DFT results

## amorphous SnO (atomic ratio Sn:O = 33.3:66.7), point defect As_Sn, site average
HSE06 results
remark: this method failed its lab check; a learned potential made the glass
effective correlation energy U (charge 0): -1.18 eV